DFT results

- hexagonal antiperovskite Ba3SbN [P63/mmc], temperature: 600, bands: hse06, carriers: holes, doping: 19: r2SCAN's bands fitted to HSE06's (with spin-orbit coupling) E_g of the adopted band structure in HSE06 with spin-orbit interaction 1.30 eV
- ordered Mg0.125Cd0.875O [No. 156]: r2SCAN's bands fitted to HSE06's (with spin-orbit coupling) E_g of the adopted band structure in HSE06 with spin-orbit interaction 1.44 eV